1T-titanium(IV) selenide (TiSe2), pressurized to 0.5 GPa by PBEsol+DMFT => linear specific heat coefficient γ 1.746 mJ/(mol K²)
La2FeCo3 [Cmcm, orthorhombic] by DFT (r2SCAN) => energy above the convex hull 204 meV/atom, crystal binding energy relative to isolated atoms 4.37 eV per atom, DOS at EF 0.66 per eV per atom, unrenormalized Sommerfeld coefficient γ0 9.36 mJ/(mol K²), mass density 8.06 g/cm³
non-crystalline Ge34Sb15Te51 by r2SCAN+rVV10 (remark: a learned potential made the glass) => S_vib(300 K) 5.63 k_B per atom, ZPE 19.9 meV/atom
YSc2Hf [R3m, rhombohedral] by DFT (r2SCAN) => energy above the convex hull 104 meV/atom, crystal binding energy relative to isolated atoms 4.53 eV per atom, DOS at EF 0.83 per eV per atom, unrenormalized Sommerfeld coefficient γ0 7.80 mJ/(mol K²), mass density 5.69 g/cm³, formation enthalpy with spin-orbit coupling 0.099 eV per atom
Y2ZnO4 [C2/m, monoclinic] by DFT (r2SCAN) => molar heat capacity at constant volume at 50 K 23.8 J/(mol K), molar heat capacity at constant volume at 100 K 63.0 J/(mol K), molar heat capacity at constant volume at 200 K 115.5 J/(mol K), molar heat capacity at constant volume at 298 K 140.7 J/(mol K), molar heat capacity at constant volume at 600 K 164.5 J/(mol K), molar heat capacity at constant volume at 1000 K 170.8 J/(mol K)
FeSbSe [P21/c] by DFT (r2SCAN) => molar heat capacity at constant volume at 50 K 13.8 J/(mol K), molar heat capacity at constant volume at 100 K 40.2 J/(mol K), molar heat capacity at constant volume at 200 K 62.4 J/(mol K), molar heat capacity at constant volume at 298 K 68.7 J/(mol K), molar heat capacity at constant volume at 600 K 73.2 J/(mol K), molar heat capacity at constant volume at 1000 K 74.1 J/(mol K)
CrCo3 [Pm-3m, cubic], (111)-oriented surface, 6.0 Å thick by PBEsol+DMFT => linear specific heat coefficient γ 27.280 mJ/(mol K²)
FeNi2GaN [P4/mmm, tetragonal] by DFT (r2SCAN) => energy above the convex hull 158 meV/atom, crystal binding energy relative to isolated atoms 4.50 eV per atom, DOS at EF 0.20 per eV per atom, unrenormalized Sommerfeld coefficient γ0 2.40 mJ/(mol K²), mass density 8.00 g/cm³
PtPd2 [I4/mmm, tetragonal] by PET-OMAD-S (machine-learned potential) => lowest zone-centre optic mode frequency (negative when imaginary) 118.5 cm-1, direction-averaged CLTE at 300 K 12.27 10⁻⁶/K, mean Gruneisen parameter ⟨γ⟩ (300 K) 3.054, molar heat capacity at constant pressure and 300 K 74.16 J/(mol K), absolute entropy at 298.15 K 110.34 J/(mol K)
Rh2SnP [P2_1/c, monoclinic] by DFT (r2SCAN) => energy above the convex hull 0.0 meV/atom, crystal binding energy relative to isolated atoms 5.08 eV per atom, DOS at EF 0.18 per eV per atom, unrenormalized Sommerfeld coefficient γ0 1.72 mJ/(mol K²), mass density 9.29 g/cm³, formation enthalpy with spin-orbit coupling -0.694 eV per atom
Hf4AuC2Sb [P-6m2, hexagonal] by DFT (r2SCAN) => energy above the convex hull 50 meV/atom, crystal binding energy relative to isolated atoms 6.63 eV per atom, DOS at EF 0.56 per eV per atom, unrenormalized Sommerfeld coefficient γ0 10.64 mJ/(mol K²), mass density 13.03 g/cm³, formation enthalpy with spin-orbit coupling -0.806 eV per atom
LaRuIrB2 [I-4m2], on the lattice of LaRuCoB2 by PBEsol+DMFT => linear specific heat coefficient γ 4.765 mJ/(mol K²)